trigonal RuNaKF6 (space group P-31c, #163) by DFT-r2SCAN => other spins edge below the valence band top 0.72 eV, other spins edge above the conduction band bottom 1.91 eV
monoclinic NpSc2NiO8 (space group C2/m, #12) by r2SCAN+U => other spins edge below the valence band top 0.02 eV, other spins edge above the conduction band bottom 0.41 eV
(NH4)2Co(H2P2O7)2·2H2O (space group P-1) by r2SCAN+U+rVV10 => other spins edge below the valence band top 0.45 eV, other spins edge above the conduction band bottom 0.82 eV
triclinic V5MgO10 (space group P1, #1) by r2SCAN+U => other spins edge below the valence band top 2.22 eV, other spins edge above the conduction band bottom 0.73 eV
tripod kagome Mg2Gd3Sb3O14 by DFT-r2SCAN => other spins edge below the valence band top 0.09 eV, other spins edge above the conduction band bottom 0.02 eV
orthorhombic PuBaO4 (space group Pbcm, #57) by r2SCAN+U => other spins edge below the valence band top 0.73 eV, other spins edge above the conduction band bottom 0.83 eV
triclinic Pu4RbO12 (space group P-1, #2) by r2SCAN+U => other spins edge below the valence band top 0.82 eV, other spins edge above the conduction band bottom 0.08 eV
Eu2GeSe4 (space group P21/m) by r2SCAN+rVV10 => other spins edge below the valence band top 1.52 eV, other spins edge above the conduction band bottom 0.04 eV
K2VS2F (space group P-3m1) by DFT-r2SCAN => other spins edge below the valence band top 0.67 eV, other spins edge above the conduction band bottom 0.93 eV
LiInUCl6 (space group P-31c) by r2SCAN+U => other spins edge below the valence band top 0.33 eV, other spins edge above the conduction band bottom 0.93 eV
monoclinic PaK3Br6 (space group P21/c, #14) by r2SCAN+rVV10 => other spins edge below the valence band top 4.43 eV, other spins edge above the conduction band bottom 0.08 eV
triclinic Cr3Ca5O13 (space group P1, #1) by r2SCAN+U => other spins edge below the valence band top 0.13 eV, other spins edge above the conduction band bottom 0.09 eV
monoclinic RhLa2NaO6 (space group P21/c, #14) by DFT-r2SCAN => other spins edge below the valence band top 0.36 eV, other spins edge above the conduction band bottom 2.57 eV
orthorhombic Np3CeO8 (space group Cmmm, #65) by r2SCAN+U => other spins edge below the valence band top 1.56 eV, other spins edge above the conduction band bottom 0.11 eV
monoclinic InCe2Rb3Se6 (space group C2/m, #12) by r2SCAN+rVV10 => other spins edge below the valence band top 1.55 eV, other spins edge above the conduction band bottom 0.05 eV
trigonal SnNpHgBr6 (space group P312, #149) by r2SCAN+rVV10 => other spins edge below the valence band top 0.21 eV, other spins edge above the conduction band bottom 0.68 eV
triclinic C12H30Cl2N2NiO6 (space group P-1, #2) by r2SCAN+rVV10 => other spins edge below the valence band top 0.65 eV, other spins edge above the conduction band bottom 2.00 eV
orthorhombic UAgCsS3 (space group Cmcm, #63) by r2SCAN+rVV10 => other spins edge below the valence band top 1.04 eV, other spins edge above the conduction band bottom 1.15 eV
monoclinic NaYbB4H16 (space group C2/c, #15) by DFT-r2SCAN => other spins edge below the valence band top 0.31 eV, other spins edge above the conduction band bottom 5.20 eV
trigonal MoNaKF6 (space group P-31c, #163) by r2SCAN+U => other spins edge below the valence band top 3.08 eV, other spins edge above the conduction band bottom 1.07 eV
Cs2NaMnO4 (space group P21/m) by r2SCAN+U => other spins edge below the valence band top 1.20 eV, other spins edge above the conduction band bottom 0.73 eV
monoclinic Fe2HgRbCl8 (space group C2/m, #12) by r2SCAN+U+rVV10 => other spins edge below the valence band top 1.67 eV, other spins edge above the conduction band bottom 0.52 eV
triclinic Cr3Cd2O8 (space group P-1, #2) by r2SCAN+U => other spins edge below the valence band top 1.00 eV, other spins edge above the conduction band bottom 1.76 eV
monoclinic PuAuCd2O6 (space group C2/m, #12) by r2SCAN+U => other spins edge below the valence band top 0.63 eV, other spins edge above the conduction band bottom 0.58 eV